DFT results

barium selenide (Ba2Se3) [Cmc21], (010) face, 17.6 Å thick by r²SCAN => E_vac − E_CBM 2.43 eV